AuFSr [P4/nmm, #129] by r2SCAN meta-GGA → bulk modulus 56 GPa
Rb2AuScI6 [Fm-3m] by r²SCAN+rVV10 → mass density 4.92 g/cc, signed distance to the hull of all other phases (positive above) 118 meV per atom, atomization energy per atom 3.01 eV per atom
BrCl4CsTh [P21/c, #14] by r²SCAN+rVV10 → average volume per atom 33.8 Å³/atom
Br6MgMn [R-3, #148] by r²SCAN+rVV10 → electron density-of-states effective mass 3.76 mₑ, lightest principal electron mass 1.25 mₑ, maximum directional electron effective mass 2.09 mₑ, energy separation to the next conduction band at the CBM 0.31 eV, DOS effective mass md* for holes 1.23 mₑ, smallest principal effective mass of holes 0.51 mₑ
LiSrPo3 [Cmcm], wavelength: 633, thickness: 10 by GGA-PBEsol → a* value 20, CIE b* 24, C* (CIE L*C*h) 31, fraction of incident solar radiation absorbed by a flat surface 42 %, visible light transmission (VLT) at 10 nm film thickness 76 %, energy width of the hyperbolic regime 1.93 eV
Li3OsO4 [P2/c] by r2SCAN meta-GGA → mass density 6.33 g/cc, atomization energy per atom 4.82 eV per atom
OSb2Te2, isolated sheet by GGA-PBE → mh* (harmonic average over directions) 0.471 mₑ
In2ScN3 [P-3m1] by GGA-PBE → CBM effective mass 0.14 mₑ